Simulation summary

r2SCAN+rVV10 gives Fm-3m GeTe(100) on P4/nmm BiOI(001) an ideal work of separation of 0.38 J/m² and a shortest interfacial contact distance of 3.53 angstrom.
r2SCAN+rVV10 gives F-43m ZnTe(100) on P-42m AgIn5Se8(001) an ideal work of separation of 0.71 J/m², a shortest interfacial contact distance of 2.55 angstrom and a dipole-induced potential shift at the interface of 0.43 eV.